First-principles data

r2SCAN+rVV10 run on AgSrTeF (space group P4/nmm) finished: total magnetic moment = 0.00 μB per formula unit
r²SCAN run on Ca3MgNp2N6 (space group C2/m) finished: total spin moment = 4.00 μB per formula unit
GGA-PBEsol run on Mn2Ni2Co (space group Cm) (remark: another spin order may be lower) finished: magnetic moment = 2.67 μB per formula unit
r2SCAN+rVV10 run on Mg2SeS (space group R-3m) finished: magnetic moment = 0.00 μB per formula unit
r²SCAN run on PdNi (space group C2/m) finished: magnetic moment per formula unit = 1.12 μB
GAM run on FeIr2 (space group Fmmm) finished: total magnetic moment per formula unit = 0.00 μB
r²SCAN run on Cs2AgGaF6 (space group Fm-3m) finished: net magnetic moment per formula unit = 0.00 μB
GGA-PBEsol run on VPt2 (space group Cmcm) finished: total spin moment per formula unit = 0.00 μB